{"formula": "zinc blende SZn", "sg": "F-43m", "xc": "r2SCAN", "unit cell volume [Å³]": 155.2, "number of formula units Z": 4}
{"formula": "Li12BaSn", "sg": "Fm-3c", "xc": "r2SCAN", "unit cell volume [Å³]": 2768, "number of atoms in the cell": 112}